* trigonal V2Nb4C3 (P31m, no. 157): SevenNet-l3i5 (machine-learned potential) volume of the conventional unit cell (9 atoms) 120.1 Å³
* SiS2 (P21/c): r2SCAN+rVV10 unit-cell volume (Z = 16) 1169 Å³
* hexagonal GaTi4C2Se (P-6m2, no. 187): r2SCAN-L unit cell volume (8 atoms) 109.0 Å³
* orthorhombic ordered Hf2Te0.25Se0.25S0.5 (Imm2, no. 44): DFT-r2SCAN cell volume V (24 atoms) 498.3 Å³
* TiSnBi (Fddd): DFT-r2SCAN unit cell volume 1114 Å³, number of atoms in the cell 48, volume per atom 23.20 Å³
* cubic IrRuZrSc (F-43m, no. 216): MACE-MPA-0 (machine-learned potential) cell volume V 276.1 Å³, number of atoms in the cell 16, volume per atom 17.26 Å³
* cubic Co4ScLiSe8 (F-43m, no. 216): DFT-r2SCAN conventional cell volume 1093 Å³, number of atoms in the cell 56
* tetragonal MoCs2F5 (P4/mmm, no. 123): DFT-PBEsol unit cell volume 177.6 Å³, number of formula units Z 1
* monoclinic PtMgGd2O6 (P2_1/c, no. 14): DFT-r2SCAN volume of the conventional unit cell 235.2 Å³, number of atoms in the cell 20, volume per atom 11.76 Å³
* monoclinic BaTeSe2 (C2/c, no. 15): DFT-r2SCAN cell volume V (16 atoms) 543.3 Å³
* rhombohedral Al5NAs2P2 (R3m, no. 160): rVV10 unit cell volume (hexagonal axes) 596.9 Å³, number of atoms in the cell 30
* monoclinic Ni3WP4 (P2_1/m, no. 11): r2SCAN+rVV10 unit cell volume (Z = 2) 205.8 Å³
* trigonal ReTiS3Se (P3m1, no. 156): r2SCAN+D3(BJ) unit cell volume 113.1 Å³, number of formula units Z 1
* tetragonal HgTiMg2 (P4/mmm, no. 123): DFT-r2SCAN unit cell volume 76.37 Å³, number of atoms in the cell 4, volume per atom 19.09 Å³
* hexagonal ReWS2Te2 (P-6m2, no. 187): PBE+D3(BJ) unit cell volume 124.3 Å³, number of atoms in the cell 6
* trigonal Cu6TeS2Se3 (P3m1, no. 156): MACE-MPA-0 (machine-learned potential) cell volume V (Z = 1) 241.0 Å³, volume per atom 20.08 Å³
* trigonal CrHfC (P3m1, no. 156): DFT-PBEsol volume of the conventional unit cell (3 atoms) 37.67 Å³, volume per atom 12.56 Å³
* L10 CuNi: DFT-r2SCAN unit cell volume 21.78 Å³, number of atoms in the cell 2, volume per atom 10.89 Å³
* orthorhombic ordered GeSe0.5Te0.5 (Pmn2_1, no. 31): r2SCAN+rVV10 unit-cell volume (8 atoms) 209.3 Å³
* trigonal selenium (P3_221, no. 154): r2SCAN+D3(BJ) unit cell volume 81.05 Å³, number of atoms in the cell 3, volume per atom 27.02 Å³
* HgSO4 (Pmn21): r2SCAN+D4 unit cell volume (Z = 2) 151.9 Å³, volume per atom 12.66 Å³
* Mg4ScAl3Cr4S16 (P2/m): DFT-HSE06 volume of the unit cell 535.1 Å³, number of formula units Z 1, volume per atom 19.11 Å³
* orthorhombic VO2 (vanadium dioxide) (Pbcn, no. 60): DFT-r2SCAN cell volume V (Z = 4) 116.7 Å³
* Pt3Pd3Si2Ge (P-6): PET-OMat-S (machine-learned potential) conventional cell volume 135.5 Å³, number of atoms in the cell 9, volume per atom 15.06 Å³
* In2PSb (P-4m2): PBEsol+D3 volume of the conventional unit cell 118.3 Å³, number of formula units Z 1
* MgScZr (I4mm): DFT-r2SCAN unit cell volume 140.7 Å³, number of atoms in the cell 6, volume per atom 23.45 Å³
* cubic PdBaTe (F-43m, no. 216): rVV10 conventional cell volume 376.2 Å³, number of atoms in the cell 12
* RuIr2Co (I4/mmm): DFT-PBEsol unit-cell volume 103.6 Å³, number of formula units Z 2
* tetragonal AgCsTe (P4/nmm, no. 129): DFT-r2SCAN unit cell volume 216.2 Å³, number of formula units Z 2
* hexagonal PtCs (P6_3/mmc, no. 194): r2SCAN+rVV10 volume of the conventional unit cell (Z = 2) 142.6 Å³
* tetragonal MoWSr2O8 (I-4, no. 82): DFT-r2SCAN cell volume V 351.6 Å³, number of formula units Z 2
* trigonal Bi2SrBa3O9 (P-3m1, no. 164): DFT-r2SCAN unit cell volume 249.3 Å³, number of atoms in the cell 15